crystal & space group & system & method & remark & result & measured \\
\hline
RaGa$_2$Sb$_2$O$_7$ & R32 & - & DFT (r2SCAN) & - & Sb 5p orbital occupancy per atom 1.6; antimony 5p band centre (filled states only, valence band top at zero) -2.90 eV; O 2p orbital occupancy per atom 5.0; oxygen 2p band centre (filled states only, valence band top at zero) -2.33 eV & - \\
MgAgSb & F-43m & electrons & HSE06 with spin–orbit coupling & - & S at carrier concentration 1e+18 cm⁻³ and T = 900 K -1 uV/K; S at carrier concentration 1e+19 cm⁻³ and T = 900 K -2 uV/K; S at carrier concentration 1e+20 cm⁻³ and T = 900 K -3 uV/K; S at carrier concentration 1e+21 cm⁻³ and T = 900 K -20 uV/K & - \\
Th$_2$AlH$_4$ & I4/mcm & - & DFT (r2SCAN) & - & N(E$_F$) including spin-orbit coupling 0.21 per eV per atom & - \\
BiCd$_4$O(BO$_3$)$_3$ & Cm & - & hybrid DFT (HSE06) & - & theoretical band gap 3.5 eV & - \\
gallium(III) selenate (Ga$_2$(SeO$_4$)$_3$) & R$\bar{3}$ & - & hybrid DFT (HSE06) & - & theoretical E$_g$ (direct) 4.96 eV; ρ 4.02 g cm⁻³; E$_{hull}$ (compound itself excluded from the hull) -14 meV per atom & density 4.1 g/cm³ (rhombohedral, powder) \\
Pt$_9$InSn$_2$ & P4/mmm & - & DFT (r2SCAN) & - & maximum ρλ over the transport axes 26.2 ×10⁻¹⁶ Ω m² & - \\
BaIn$_4$ & I4/mmm & - & DFT (r2SCAN) & without LO-TO splitting & highest optical phonon frequency at Γ 161 cm⁻¹ & - \\
SrPd & Cmcm & - & DFT (r2SCAN) & - & DOS near E$_F$ (about ±0.2 eV) 0.247 states/eV per atom; mean carrier speed at the Fermi energy 3.214 10⁵ m/s; polarization-averaged intraband plasma energy 1.891 eV; ρ$_{0λ}$ averaged over transport directions 64.45 10⁻¹⁶ Ω m² & - \\
GeW$_4$Se$_{10}$ & P$\bar{3}$m1 & - & hybrid DFT (HSE06) & - & DOS near E$_F$ (about ±0.4 eV) 0.292 states/eV per atom & - \\
VCo2Pt & P4/mmm & - & DFT (r2SCAN) & - & formation enthalpy -0.3 eV/atom & - \\
P4/nmm PbClF(001) on Fd-3m Ge(110), fit 2 & - & - & r2SCAN+rVV10 & - & work of separation per unit area 0.302 J m-2; closest atomic contact across the interface 2.45 Å; interface dipole 0.0188 eV & - \\
MnFe$_7$ & Im$\bar{3}$m & - & DFT (PBEsol) & - & lowest q = 0 optical phonon frequency ν$_{opt}$ (minus sign if imaginary) 179.3 cm⁻¹ & - \\
HfCuAu & I4mm & - & DFT (r2SCAN) & - & distance between the nearest copper and gold atoms 2.76 Å; distance between the nearest hafnium and gold atoms 2.77 Å & - \\
AuSc$_4$N$_3$ & P6$_3$/mmc & - & DFT (r2SCAN) & - & mean Au Bader volume 27.4 Å^3; mean Sc Bader volume 9.5 Å^3; mean N Bader volume 14.4 Å^3 & - \\
BaPtAuBi$_2$ & P2$_1$/m & - & r2SCAN+rVV10 & - & Fermi-level density of states 0.31 per eV per atom & - \\
Ba$_2$OsBiO$_6$ & R$\bar{3}$ & - & DFT-LDA & - & formation enthalpy -2.3 eV/atom & - \\